1. Mo2N (001) (I41/amd) with a HfN (100) (Fm-3m) overlayer: r²SCAN+rVV10 work of separation per unit area 2.56 J/m², shortest film–substrate distance 2.27 Å, work function difference (HfN minus Mo2N) -1.62 eV
2. Te (10-10) (P3121) with a BaTiO3 (100) (Amm2) overlayer: r²SCAN+rVV10 work of separation per unit area 0.449 J/m², shortest film–substrate distance 2.54 Å, potential step due to the interface dipole 0.311 eV
3. La2O3 (0001) (P-3m1) with a Sr3SiO5 (100) (P4/ncc) overlayer: r²SCAN+rVV10 work of separation per unit area 0.884 J/m², shortest film–substrate distance 2.36 Å, potential step due to the interface dipole -1.41 eV
4. LiI (110) (Fm-3m) with a Cu2SnS3 (010) (Cc) overlayer: r²SCAN+rVV10 work of separation per unit area 0.412 J/m², shortest film–substrate distance 2.34 Å, potential step due to the interface dipole 0.0874 eV